With r²SCAN+rVV10, we obtain for K4CdP2 (R-3m) a mean K on-site force constant of 27 N/m, a mean Cd on-site force constant of 115 N/m and a mean P on-site force constant of 84 N/m. With the Boltzmann equation for a metal (on r²SCAN's electron-phonon coupling, with PBEsol's spin-orbit correction), we obtain for La2AsTe (P4/mmm) (spin-orbit: if heavy) a ρph(300 K) from r2SCAN with any SOC correction of 23.74 μΩ·cm, an electrical resistivity due to phonon scattering at 300 K in the direction of highest conductivity (r²SCAN plus any spin-orbit coupling correction) of 23.10 μΩ·cm, a ρ_max/ρ_min over directions (r2SCAN, SOC-corrected where applicable) of 1.09, a r2SCAN electron mean free path at 300 K, including any spin-orbit correction of 9.4 nm, a Drude relaxation time at 300 K of 13.1 fs and a 300 K resistivity of 8-nm-wide square nanowires from r2SCAN, corrected for spin-orbit interaction where applicable of 42.8 μΩ·cm. Calculations on hole carriers in NaZnP (sodium zinc phosphide) (P4/nmm) with HSE06 + spin-orbit coupling yield a Seebeck coefficient S at T = 600 K and doping concentration 1e+18 cm⁻³ of 673 μV K⁻¹, a Seebeck coefficient S at T = 600 K and doping concentration 1e+19 cm⁻³ of 475 μV K⁻¹, a Seebeck coefficient S at T = 600 K and doping concentration 1e+20 cm⁻³ of 281 μV K⁻¹ and a Seebeck coefficient S at T = 600 K and doping concentration 1e+21 cm⁻³ of 109 μV K⁻¹. Calculations on a neutral vacancy on the Sn sublattice (next to 3 Au and 3 Cu) in AuCuIn2Sn4 intermetallic (P3m1) (32-atom host supercell) with DFT-r2SCAN yield a density of states within about 0.4 eV of the Fermi energy of 0.469 states/eV per atom. Calculations on Pd5GeTe2(001) (I4/mmm) (slab: large) with the study of adsorption in BEEF-vdW (on RPBE's structures) yield a BEEF-vdW ensemble uncertainty in the H adsorption energy of 0.14 eV, a BEEF-vdW ensemble uncertainty in the S adsorption energy of 0.27 eV and a BEEF-vdW ensemble uncertainty in the adsorption energy difference between H and S of 0.18 eV. Experiment gives unstrained Cr3Rh (A15, Pm-3n) a band gap of 0 eV (a metal, no gap). With HISS, we obtain for A15 Cr3Rh ((001) biaxial strain, ε = -0.5%) a theoretical energy gap of 0.00 eV. Calculations on orthorhombic antimony selenide with r²SCAN + spin-orbit coupling (remark: The undoped crystal's own electrons and holes change the coefficient by 10 μV/K or more up to 10¹⁸ per cm³ at 900 K, and the second set's often at heavier doping and lower temperature too. Those values hang on the gap, and on giving electrons and holes the same relaxation time. r2SCAN usually makes a gap too narrow. HSE06 gives these bands a gap of 1.31 eV) yield an undoped electrical conductivity over relaxation time at 600 K of 0.00056 ×10¹⁸ per Ω m s and an undoped electrical conductivity over relaxation time at 900 K of 0.026 ×10¹⁸ per Ω m s. With DFT-HSE06, we obtain for Rb3Y2NpTe6 (rubidium yttrium neptunium telluride) (C2/m) a theoretical energy gap of 1.67 eV. With r²SCAN+U, we obtain for Ni2InO4 (Fd-3m) a theoretical energy gap of 0.00 eV. Calculations on Cd3HgS3Te (P3m1) with PET-OMAD-S (machine-learned potential) yield an atomic volume of 27.1 A^3/atom. With r²SCAN+rVV10 with HSE06 band edges, we obtain for an I-42d cadmium silicon arsenide (110)/P-3m1 CaCd2Sb2(0001) junction a VBM of the film relative to the substrate of -0.476 eV and a CBM of the film relative to the substrate of 0.399 eV. With DFT-r2SCAN, we obtain for Cu3PS4 (copper thiophosphate) (I-42m) a formation energy from the elements of -0.36 eV atom⁻¹. With r²SCAN+rVV10, we obtain for Ga7AlSb8 (gallium aluminum antimonide) (F-43m) a slope of Eg versus pressure of 118 meV/GPa, a theoretical band gap volume deformation potential of -6.66 eV and a hydrostatic bulk modulus of 56.2 GPa. Calculations on BiNi2AlO6 (bismuth nickel aluminum oxide) (Pna2_1) with r²SCAN+U+rVV10 yield a formation energy from the elements of -1.68 eV atom⁻¹. Calculations on Sc2YGaN4 (scandium yttrium gallium nitride) (C2/m) with vdW-DF3-opt2 yield a formation energy from the elements of -1.51 eV atom⁻¹. Calculations on C20H10Br2O5 (Cc) with r²SCAN+rVV10 yield an E_hull of 397 meV/atom, an E_coh of 5.33 eV atom⁻¹ and a mass per unit volume of 1.96 g/cm³. Calculations on the (151) surface plane of W5Mo intermetallic (Cmmm) with r²SCAN+rVV10 yield an E_surf of 4.06 J m-2. With WC, we obtain for the (001) surface plane of CoPSe (cobalt phosphoselenide) (Pbca) (11.1 Å thin film) a valence band maximum below the vacuum level of 4.82 eV. Calculations on Y4GePS2 (P2/m) with DFT-r2SCAN yield an average QTAIM atomic volume of Y of 15.5 Å^3, an average QTAIM atomic volume of Ge of 32.6 Å^3, an average QTAIM atomic volume of P of 30.7 Å^3 and an average QTAIM atomic volume of S of 28.8 Å^3. With DFT-r2SCAN, we obtain for Li2VSiO5 (lithium vanadyl silicate) (P4/nmm) a weighted surface energy γ̄ (Wulff shape) of 0.98 J m-2, a dominant facet family's share of the equilibrium crystal shape (ECS) area of 74 %, a Wulff shape flatness of 2.01, an elongation of the Wulff shape of 1, a degree of sphericity of the equilibrium crystal habit of 0.83 and a formation energy at a particle size of 5 nm of -2.638 eV atom⁻¹. With DFT-r2SCAN, we obtain for Ba2Si3O8 (dibarium trisilicate) (P2_1) (at 600 kelvin) a 50% thermal conductivity accumulation frequency of 50 cm^-1 and a 90% thermal conductivity accumulation frequency of 593 cm^-1. Calculations on Se-site Bi (next to 3 Pd) in a sheet of PdSnSe3 (palladium tin selenide) (site fraction 1/12) with TM (remark: doubtful: the average over energy may be far from the value at the Fermi level itself, and can even change the other way) yield a density of states within about 0.4 eV of the Fermi energy of 0.337 states/eV per atom. Calculations on Ta2CuAs4 (P-4m2) (on the lattice of Zr2CuAs4) with DFT-r2SCAN yield a mean nearest-neighbour (NN) spacing of 2.586 Å and an average distance from the Ta site to its 10 nearest neighbors of 2.874 Å. With DFT (LDA), we obtain for C15 YCo2 a density of states within about 0.2 eV of the Fermi energy of 1.311 states/eV per atom and a largest atomic spin magnetic moment of 0.000 Bohr magnetons.